At the DFT-PBEsol level, tetragonal TaNb$_{3}$Mn$_{2}$Ru$_{6}$ (space group No. 107) shows a unit cell volume of 354.8 Å³, a number of formula units Z of 2 and a volume per atom of 14.78 Å³. According to DFT-PBE, hexagonal GdH$_{3}$O$_{3}$ has a volume of the unit cell of 129.1 Å³ and a number of atoms in the cell of 14. According to DFT-PBEsol, Mo2InGaO8 (space group Imm2) has a unit cell volume of 270.9 Å³, a number of atoms in the cell of 24 and a volume per atom of 11.29 Å³. According to DFT-r2SCAN, hexagonal gadolinium trihydride (space group No. 194) has a unit-cell volume (Z = 2) of 80.32 Å³. According to DFT-r2SCAN, tetragonal Sr$_{2}$NiO$_{3}$ (space group No. 131) has a volume of the conventional unit cell (Z = 2) of 170.2 Å³. At the BLYP level, LiF (space group Fm-3m) shows a cell volume V of 70.06 Å³ and a number of formula units Z of 4. At the DFT (LDA) level, orthorhombic BaGa (space group No. 74) shows a conventional cell volume (Z = 4) of 227.7 Å³. At the LAK level, cubic iron(II) aluminate (space group No. 227) shows a unit cell volume (56 atoms) of 547.1 Å³ and a volume per atom of 9.770 Å³. At the OFR2 level, hexagonal Ti$_{6}$InSn$_{2}$ (space group No. 189) shows a unit-cell volume (9 atoms) of 167.9 Å³. According to DFT (LDA), orthorhombic Pt$_{6}$Cu$_{2}$Zn (space group No. 69) has a cell volume of 492.3 Å³ and a number of atoms in the cell of 36. At the r2SCAN+rVV10 level, CuTe2I (space group P21/c) shows a unit cell volume of 501.6 Å³ and a number of atoms in the cell of 16. According to DFT-r2SCAN, orthorhombic MnTh$_{2}$CN$_{2}$ (space group No. 71) has a unit cell volume of 178.2 Å³ and a number of atoms in the cell of 12.